Calculated properties

| compound | space group | method | cell volume (Z = 4) [Å³] |
|---|---|---|---|
| SrSi4O9 | C2/m | r2SCAN | 765.0 |